[r2SCAN] MoZnTeO6 [P21212, orthorhombic]: Tr(ε_∞)/3 = 4.60, mean static relative permittivity ε_s = 15.8, mean polar optical phonon energy = 62 meV, ⟨ħω_ph⟩ = 44 meV
[r2SCAN+rVV10 and r2SCAN] In3AgP2Se2 [P-4m2, tetragonal]: Tr(ε_∞)/3 = 9.09